Computed values

- Ca2PtZn3 (#194): r2SCAN electronic density of states at the Fermi level N(EF) 0.48 per eV per atom
- W3Mo13 (#38): r2SCAN electronic density of states at the Fermi level N(EF) 0.50 per eV per atom